Calculated properties

VNi2Si2 [No. 139]; WC; unit cell volume (10 atoms): 122.9 Å³
Pb3CdTe4 [No. 47]; PBEsol; conventional cell volume (Z = 1): 254.7 Å³
Hf4NiGaN2 [P-6m2]; mBEEF; cell volume: 116.0 Å³; number of atoms in the cell: 8
Hf4AgZn [P4/mmm]; r²SCAN; conventional cell volume: 119.9 Å³; number of formula units Z: 1
Al2W5 [No. 166]; PET-MAD-S 1.6 (machine-learned potential); unit cell volume (hexagonal axes, Z = 3): 327.2 Å³
Tl2Cu2NpS4 [No. 12]; r²SCAN; cell volume V: 408.2 Å³; number of atoms in the cell: 18
NaMnCl3 [R-3]; PBEsol; unit cell volume (hexagonal axes): 681.5 Å³; number of atoms in the cell: 30
Ti6Mn9Ga2Si [No. 164]; r²SCAN; unit cell volume: 256.7 Å³; number of atoms in the cell: 18
HfAu2Al [P63/mmc]; HSEsol; unit cell volume (8 atoms): 142.6 Å³
HfCoZn [No. 63]; rev-vdW-DF2; volume of the unit cell (12 atoms): 178.1 Å³
B3P2N [No. 36]; PET-OMAD-S (machine-learned potential); cell volume (24 atoms): 226.2 Å³; volume per atom: 9.424 Å³
KNa3(SO4)2 [No. 164]; r2SCAN+rVV10; conventional cell volume: 178.2 Å³; number of formula units Z: 1